Ba4LaMn3O12 [R-3m] was studied in r2SCAN+U, where its Ba 5d contribution to N(EF) in states per eV per Ba atom equals 0.049, its La 5d contribution to N(EF) in states per eV per La atom equals 0.071, its La 4f contribution to N(EF) in states per eV per La atom equals 0.068, its Mn 3d contribution to N(EF) in states per eV per Mn atom equals 0.59 and its O 2p contribution to N(EF) in states per eV per O atom equals 0.63.